Simulation summary

r²SCAN+rVV10 with HSE06 band edges run on film of Be₂C(111) (Fm3̄m) on RbTbSe₂(0001) (R3̄m) (remark: 4f levels left out) finished: barrier height for holes going from Be₂C to RbTbSe₂ = -1.95 eV, barrier height for electrons going from RbTbSe₂ to Be₂C = -2.58 eV
DFT (r2SCAN) run on Ti₂NbHfN₄ (I4/mmm) finished: N(E) within ~0.2 eV of EF = 0.440 states/eV per atom
r²SCAN + SOC run on AlInZnSe₄ (I4̄), holes finished: maximum PF/τ at 300 K = 14 ×10¹⁰ W/(m K² s), maximum PF/τ at 600 K = 35 ×10¹⁰ W/(m K² s), maximum PF/τ at 900 K = 48 ×10¹⁰ W/(m K² s)
DFT (r2SCAN) run on Ni₂TlS₂ (I4/mmm) finished: density = 6.97 g cm⁻³